Compound, Symmetry, System, Method, Remark, Substitution energy [eV]
trigonal NbTi2Si3C6, No. 156, "scandium atom occupying a titanium lattice site (Sc_Ti) (site 1 of 2), 1 in 6", BEEF-vdW, -, 0.30
monoclinic FeSeS, No. 14, "antimony atom occupying a sulfur lattice site (Sb_S), 1 in 8", r2SCAN+rVV10, doubtful: it includes the strain energy of another functional's geometry, 2.05
monoclinic Ba2LaNbO6, No. 12, "cadmium atom occupying a niobium lattice site (Cd_Nb), 1 in 4", SG4, -, 10.78
U2Ir2In, P4/mbm, "Sn substituting for In, 1 in 6", rVV10, doubtful, -0.26
FeB-type zirconium monogermanide, -, "aluminum atom occupying a germanium lattice site (Al_Ge), 1 in 16", PET-OMat-S (machine-learned potential), -, 0.31
tetragonal HfIn2, No. 123, "mercury atom occupying an indium lattice site (Hg_In), 1 in 16", r²SCAN, -, 0.38
tetragonal Co2ZnGe, No. 123, "nickel atom occupying a cobalt lattice site (Ni_Co), 1 in 16", GGA-PBEsol, -, -0.05
tetragonal AgAl3As2Te2, No. 115, "selenium atom occupying a tellurium lattice site (Se_Te), 1 in 8", vdW-DF2, doubtful: it includes the strain energy of another functional's geometry, -0.62
cubic NbRuCo4, No. 216, "zirconium atom occupying a niobium lattice site (Zr_Nb), 1 in 4", rVV10, doubtful: it includes the strain energy of another functional's geometry, -0.45
clinoenstatite-type magnesium metagermanate, -, "tin atom occupying a germanium lattice site (Sn_Ge), 1 in 8", optB86b-vdW, doubtful: it includes the strain energy of another functional's geometry, 0.72
powellite (calcium molybdate), -, "palladium atom occupying a molybdenum lattice site (Pd_Mo), 1 in 4", GGA-PBEsol, doubtful: it relaxed to a cell whose proportions differ from the given one's by over 8%, 10.76
Lu2SiO5, P21/c, "Ga substituting for Si, 1 in 4", SevenNet-0 (machine-learned potential), -, 4.64
Sb2Se, P-3m1, "Pb substituting for Sb (site 3 of 3), 1 in 24", r2SCAN+D3(BJ), -, 0.32
monoclinic ordered Ge0.3125Si0.6875, No. 8, "lead atom occupying a silicon lattice site (Pb_Si) (site 11 of 11), 1 in 22", SevenNet-0 (machine-learned potential), -, 1.58
trigonal ordered SnS1.6Se0.4, No. 164, "germanium atom occupying a tin lattice site (Ge_Sn) (site 1 of 3), 1 in 15", rVV10, -, 0.85
monoclinic ordered AlAs0.75Sb0.25, No. 8, "indium atom occupying an aluminum lattice site (In_Al) (site 3 of 6), 1 in 24", vdW-DF2, doubtful: it includes the strain energy of another functional's geometry, 0.80
MoP2, Cmc21, "Al substituting for Mo, 1 in 12", SevenNet-l3i5 (machine-learned potential), -, 1.49
tetragonal Mg2WRh3, No. 123, "zinc atom occupying a magnesium lattice site (Zn_Mg), 1 in 8", vdW-DF3-opt1, doubtful: it includes the strain energy of another functional's geometry, 0.02
tetragonal LaRhSn5, No. 123, "indium atom occupying a tin lattice site (In_Sn) (11-fold site), 1 in 20", r²SCAN, "doubtful: the cells may differ in a second way, such as a distortion that only some of them made, so their differences needn't come from the stated change", -0.47
rhombohedral Ca3Ta3WN8, No. 166, "oxygen atom occupying a nitrogen lattice site (O_N) (6-fold site), 1 in 16", BEEF-vdW, doubtful: it includes the strain energy of another functional's geometry, -1.98
ordered Hf0.5Zr0.5O2, No. 109, "tantalum atom occupying a hafnium lattice site (Ta_Hf), 1 in 4", MACE-MPA-0 (machine-learned potential), -, 2.24
benitoite-type BaSi4O9, -, "platinum atom occupying a silicon lattice site (Pt_Si) (6-fold site), 1 in 8", HSE, -, 7.11
orthorhombic La2IrAu3Al4, No. 21, "silver atom occupying a gold lattice site (Ag_Au) (4-fold site), 1 in 9", r²SCAN, -, 0.89
La2ScTaO7, Imma, "Cd substituting for Sc, 1 in 4", r²SCAN, -, 8.27